Formula	Space group	System	Method	Result
Sr4BiNTe	P4/nmm	temperature: 600, bands: hse06, carriers: holes, doping: 19	AMSET without the carriers' screening of phonons (r2SCAN's bands fitted to HSE06's, with spin-orbit coupling)	hole mobility at 600 K (AMSET) 8 cm²/(V s); AMSET-calculated p-type mobility at 600 K along the axis with the second-highest mobility 11 cm²/(V s); ratio of POP to total scattering rate for holes in the pristine crystal at T = 600 K 99 %; inverse hole lifetime due to polar phonons in the impurity-free crystal at 600 K 288.3 per ps; hole mobility at p = 10¹⁹ cm⁻³ and 600 K (AMSET) 7 cm²/(V s); AMSET electrical conductivity at 600 K for a hole concentration of 10¹⁹ cm⁻³ 11 S/cm
Er on CdS(10-10)	-	-	DFT-r2SCAN	interfacial energy -4.26 J/m²